DFT results

CuIrCoSn (F-43m, #216) by PBEsol+DMFT → electronic specific heat coefficient 7.488 mJ/(mol K²)